With DFT (r2SCAN), we obtain for calcium gallate (CaGa2O4) (Fd-3m) (T = 300 K) a cubic forces at classical thermal displacements percent of harmonic of 15, a four phonon percent of heat carrying phonons scattering of 4 and a tunnelling percent of conductivity of 14.
With DFT (r2SCAN), we obtain for CaY2Si2S8 (Cc) (at 300 K) a cubic forces at classical thermal displacements percent of harmonic of 16, a four phonon percent of heat carrying phonons scattering of 19 and a tunnelling percent of conductivity of 54.
Calculations on La2YScSe6 (P21/c) (T = 300 K) with r²SCAN+rVV10 yield a cubic forces at classical thermal displacements percent of harmonic of 19, a four phonon percent of heat carrying phonons scattering of 14 and a tunnelling percent of conductivity of 18.
Calculations on BaSnS2 (P21/c) (at 300 K) with r²SCAN+rVV10 yield a cubic forces at classical thermal displacements percent of harmonic of 22, a four phonon percent of heat carrying phonons scattering of 7 and a tunnelling percent of conductivity of 8.
With r²SCAN+U, we obtain for FeVF6 (R-3) (at 600 K) a cubic forces at classical thermal displacements percent of harmonic of 27, a four phonon percent of heat carrying phonons scattering of 18 and a tunnelling percent of conductivity of 18.
With r²SCAN+U, we obtain for TiVO4 (Cm) (T = 300 K) a cubic forces at classical thermal displacements percent of harmonic of 14, a four phonon percent of heat carrying phonons scattering of 6 and a tunnelling percent of conductivity of 3.
Calculations on HfSeS (P3m1) (T = 600 K) with r²SCAN+rVV10 yield a cubic forces at classical thermal displacements percent of harmonic of 24, a four phonon percent of heat carrying phonons scattering of 12 and a tunnelling percent of conductivity of 2.
Calculations on Ca3CuRhO6 (C2/c) (at 300 K) with DFT (r2SCAN) yield a cubic forces at classical thermal displacements percent of harmonic of 16, a four phonon percent of heat carrying phonons scattering of 7 and a tunnelling percent of conductivity of 14.
Calculations on YCrOTe2 (C2/m) (at 600 K) with DFT (r2SCAN) yield a cubic forces at classical thermal displacements percent of harmonic of 26, a four phonon percent of heat carrying phonons scattering of 12 and a tunnelling percent of conductivity of 11.
Calculations on CuAlCl4 (Pna21) (at 300 K) with r²SCAN+rVV10 yield a cubic forces at classical thermal displacements percent of harmonic of 22, a four phonon percent of heat carrying phonons scattering of 22 and a tunnelling percent of conductivity of 28.
With r²SCAN+rVV10, we obtain for MgGaAlTe4 (I-4) (at 300 K) a cubic forces at classical thermal displacements percent of harmonic of 19, a four phonon percent of heat carrying phonons scattering of 8 and a tunnelling percent of conductivity of 1.
Calculations on Gd3CdAlS7 (P63) (T = 300 K) with DFT (r2SCAN) yield a cubic forces at classical thermal displacements percent of harmonic of 18, a four phonon percent of heat carrying phonons scattering of 6 and a tunnelling percent of conductivity of 17.
Calculations on CoCO3 (R-3c) (at 300 K) with r²SCAN+U yield a cubic forces at classical thermal displacements percent of harmonic of 12, a four phonon percent of heat carrying phonons scattering of 7 and a tunnelling percent of conductivity of 3.
Calculations on ZnBeSe2 (P-4m2) (T = 600 K) with DFT (r2SCAN) yield a cubic forces at classical thermal displacements percent of harmonic of 25, a four phonon percent of heat carrying phonons scattering of 17 and a tunnelling percent of conductivity of 1.
Calculations on gallium niobate (GaNbO4) (C2/m) (T = 600 K) with DFT (r2SCAN) yield a cubic forces at classical thermal displacements percent of harmonic of 18, a four phonon percent of heat carrying phonons scattering of 10 and a tunnelling percent of conductivity of 17.
With DFT (r2SCAN), we obtain for Ca2CuRh3O8 (Cm) (T = 300 K) a cubic forces at classical thermal displacements percent of harmonic of 17, a four phonon percent of heat carrying phonons scattering of 5 and a tunnelling percent of conductivity of 2.